{"formula": "InAlP2", "sg": "I-42d", "xc": "HSE06 with spin-orbit coupling where it matters, averaged at 300 K, over all directions", "average hole effective mass (HSE06) [m_0]": 0.66}
{"formula": "barium disilicate", "sg": "Cmce", "xc": "r2SCAN", "ρ [g/cm^3]": 5.08, "formation energy ΔE_cp relative to the most competing phases [meV atom⁻¹]": 159, "cohesion energy [eV per atom]": 6.21, "observed": "BaSi2O5 (sanbornite (β, orthorhombic), Pnma): density 3.7 g/cm³"}
{"formula": "RbK5I6", "sg": "C2/m", "xc": "r2SCAN+rVV10", "main component V_zz of the EFG tensor at Rb [×10²¹ V/m²]": 0.095, "asymmetry parameter η of the Rb EFG tensor": 0.04, "absolute value of eQV_zz/h at the rubidium nucleus [MHz]": 0.308, "highest Rb NQR frequency [MHz]": 0.154}
{"formula": "Rh2Cu3Pt3", "sg": "C222", "xc": "PET-OMAD-S (machine-learned potential)", "G_H [GPa]": 76.16, "polycrystalline Young's modulus (Hill) [GPa]": 205.7, "ν_VRH": 0.351, "aggregate compressional wave velocity V_P [km s⁻¹]": 4.664, "polycrystalline transverse sound velocity [km s⁻¹]": 2.236, "elastic Debye temperature θ_D [K]": 315.3}